- Pm-3m BaMoO3(110) on Pm-3n Mo3Ge(110): r²SCAN+rVV10 work of separation 2.47 J/m^2, minimum interfacial distance 2.04 Å, contact potential difference Φ(BaMoO₃) − Φ(Mo₃Ge) -0.52 eV
- Fm-3m NbN(100) on P6/mmm ThNi2(10-10): r²SCAN+rVV10 work of separation 3.37 J/m^2, minimum interfacial distance 1.88 Å, contact potential difference Φ(NbN) − Φ(ThNi₂) -1.50 eV
- Fm-3m Au(111) on Pmn21 Cu2ZnSiS4(110): r²SCAN+rVV10 (remark: this method failed a lab check: work of separation) work of separation 0.723 J/m^2
- Fm-3m CaF2(110) on I41/a CaWO4(001), fit 3: r²SCAN+rVV10 work of separation 0.831 J/m^2, minimum interfacial distance 2.25 Å, interface dipole Δ -1.17 eV
- C49 zirconium disilicide (001) with a hexagonal BaAg₅ (10-10) overlayer: r²SCAN+rVV10 work of separation 1.80 J/m^2, minimum interfacial distance 2.43 Å, contact potential difference Φ(BaAg₅) − Φ(ZrSi₂) -0.22 eV
- tetragonal lanthanum oxybromide (001) with a tetragonal magnesium fluoride (100) overlayer: r²SCAN+rVV10 work of separation 0.14 J/m^2, minimum interfacial distance 2.95 Å, interface dipole Δ 0.40 eV
- P4/nmm BiOI(001) on F-43m GaAs(100): r²SCAN+rVV10 work of separation 0.337 J/m^2, minimum interfacial distance 3.34 Å
- cubic hafnium oxide (111) with an orthorhombic copper zinc silicon sulfide (010) overlayer: r²SCAN+rVV10 work of separation 0.704 J/m^2, minimum interfacial distance 2.08 Å, interface dipole Δ 0.213 eV
- B1 lutetium nitride (100) with a silica (001) (I-42d) overlayer: r²SCAN+rVV10 work of separation 3.07 J/m^2, minimum interfacial distance 1.78 Å, interface dipole Δ 4.36 eV
- orthorhombic Sr₃Sn₂O₇ (001) with a marcasite-type nickel diantimonide (010) overlayer: r²SCAN+rVV10 (remark: this method failed a lab check: work of separation) work of separation 0.95 J/m^2
- orthorhombic zinc orthostannate (100) [spinel (110)] with a hexagonal molybdenum phosphide (10-11) overlayer: r²SCAN+rVV10 (remark: this method failed a lab check: work of separation) work of separation 2.17 J/m^2
- P63/mmc Os(0001) on P42/mnm MoO2(101): r²SCAN+rVV10 work of separation 3.55 J/m^2, minimum interfacial distance 2.02 Å